Simulation summary

When Fr3Ca2H7 (francium calcium hydride) in #139 is calculated with DFT-r2SCAN, the hydrogen 1s occupation number per atom is 1.6 and the band center ε_1s − E_VBM of occupied H states is -0.88 eV.
We ran DFT-r2SCAN on intermetallic YNiCuCd in #160 and found that its N(E) within ~0.4 eV of E_F is 0.575 states/eV per atom.
We ran DFT-r2SCAN on Lu2ScZrP4 in P2/m and found that its average volume per atom is 19.7 Å3/atom.
We ran vdW-DF2 on μ-Nb6Co7 in R-3m and found that its N(E) within ~0.4 eV of E_F is 1.274 states/eV per atom, its electron spin polarization in an energy window around E_F is -0.36 % and its largest local magnetic moment (spin contribution) is 0.154 μ_B.
We ran r²SCAN+U on SrBiMn2O6 in Cm and found that its resistivity–mean free path product along the worst axis is 33.4 ×10⁻¹⁶ Ω m² and its degree of transport spin polarisation is 100 %.
We ran DFT-r2SCAN on TiNi12Si3 (titanium nickel silicide) in #123 and found that its color coordinate L* is 84, its a* (CIELAB colour) is 1, its CIE b* is 5 and its C* is 5.
When Ga4Al3PAs6 in #160 (-3% axial strain in the [0001] direction) is calculated with DFT-r2SCAN, the min. optical phonon freq. at Γ (imag. as negative) is 39.16 1/cm.
We ran DFT-r2SCAN on KZrVO5 (potassium zirconium vanadium oxide) in #15 and found that its convex hull distance ΔE_hull is 28 meV per atom, its cohesive energy of the solid is 6.14 eV atom⁻¹ and its crystallographic density D_x is 3.63 g/cm³.
We ran DFT-r2SCAN on the (021) face of Ti in #63 (terminated by Ti over Ti and Ti) and found that its mean of the two principal surface stresses (tension positive) is 0.7 N/m.
We ran DFT-r2SCAN on intermetallic HfTa2 in #194 and found that its V_zz at the Hf nucleus is -2.50 ×10²¹ V/m², its asymmetry parameter of the electric field gradient at Hf is 0.00, its absolute value of the nuclear quadrupole coupling constant of hafnium is 204 MHz and its highest NQR transition frequency for Hf is 43.6 MHz.
When K2ZnBr4 (potassium zinc bromide) in #4 is calculated with r²SCAN+rVV10, the convex hull distance ΔE_hull is 0.0 meV per atom, the cohesive energy of the solid is 2.95 eV atom⁻¹ and the crystallographic density D_x is 3.43 g/cm³.
We ran DFT-r2SCAN on intermetallic Ce3Ga in #221 and found that its heat of formation is -0.33 eV atom⁻¹.
We ran DFT-HSE06 on the (10-12) surface of LiBaSb in P63/mmc (ending in LiSb over 2 Ba, from the bulk band edges) and found that its E_vac − E_CBM is 2.28 eV.
When Ti3TaSe8 (titanium tantalum selenide) in #164 is calculated with DFT (LDA), the N(E) within ~0.4 eV of E_F is 0.432 states/eV per atom.
We ran r²SCAN+rVV10 on (NF4)(BF4) in #57 and found that its absolute value of the nuclear quadrupole coupling constant of nitrogen is 0.050 MHz and its highest NQR transition frequency for N is 0.039 MHz.
When intermetallic YNi4Sn2 in #140 is calculated with DFT-r2SCAN, the g(E_F) is 0.59 per eV per atom.
When C2H4Cl2 in #62 is calculated with r²SCAN+rVV10, the convex hull distance ΔE_hull is 91 meV per atom, the cohesive energy of the solid is 3.73 eV atom⁻¹ and the crystallographic density D_x is 1.66 g/cm³.
We ran r²SCAN+rVV10 on HgAl2Po4 in #82 and found that its convex hull distance ΔE_hull is 0.0 meV per atom, its cohesive energy of the solid is 2.80 eV atom⁻¹, its crystallographic density D_x is 7.41 g/cm³ and its formation energy per atom including spin-orbit coupling is -0.138 eV atom⁻¹.
When In3AlSb4 in I-42m is calculated with DFT-r2SCAN, the constant-volume temperature coefficient of the bandgap at 300 K is -0.22 meV/K, the electron-phonon zero-point renormalization of the band gap (fixed lattice) is -20 meV and the fixed-lattice el-ph ΔE_g(300 K) including ZPR is -73 meV.
We ran r²SCAN+rVV10 on Ga3OCl5 in #2 and found that its crystallographic density D_x is 2.82 g/cm³, its energy above the convex hull of competing phases is 42 meV per atom and its cohesive energy of the solid is 3.45 eV atom⁻¹.
When KGeH2 in #1 is calculated with DFT-r2SCAN, the E(VB) − E(VB−1) is 0.85 eV.
We ran r²SCAN+U on Cr-jarosite KCr3(SO4)2(OH)6 and found that its V_zz at the K nucleus is -1.89 ×10²¹ V/m², its asymmetry parameter of the electric field gradient at K is 0.00, its absolute value of the nuclear quadrupole coupling constant of potassium is 2.76 MHz, its highest NQR transition frequency for K is 1.38 MHz, its V_zz at the Cr nucleus is 5.15 ×10²¹ V/m² and its asymmetry parameter of the electric field gradient at Cr is 0.09.
When Ag3PO4 in #31 is calculated with r²SCAN + spin-orbit coupling (remark: The undoped crystal's own electrons and holes change the coefficient by 10 μV/K or more up to 10¹⁹ per cm³ at 600 K and up to 10²⁰ at 900 K, and the second set's often at heavier doping and lower temperature too. Those values, of which some even have their sign reversed, hang on the gap, and on giving electrons and holes the same relaxation time. r2SCAN usually makes a gap too narrow. HSE06 gives these bands a gap of 1.85 eV), the intrinsic a-axis conductivity normalised by the relaxation time τ at 600 K is 0.022 ×10¹⁸ per Ω m s, the intrinsic a-axis conductivity normalised by the relaxation time τ at 900 K is 0.32 ×10¹⁸ per Ω m s, the ratio of b-axis electrical conductivity to relaxation time at 600 K without doping is 0.026 ×10¹⁸ per Ω m s, the ratio of b-axis electrical conductivity to relaxation time at 900 K without doping is 0.36 ×10¹⁸ per Ω m s, the relaxation-time-normalized electrical conductivity of the undoped crystal parallel to the c axis at 600 K is 0.015 ×10¹⁸ per Ω m s and the relaxation-time-normalized electrical conductivity of the undoped crystal parallel to the c axis at 900 K is 0.22 ×10¹⁸ per Ω m s.
We ran DFT-r2SCAN on Li3Ce2PaSe6 (lithium cerium protactinium selenide) in #12 and found that its DOS at E_F with SOC is 0.50 per eV per atom.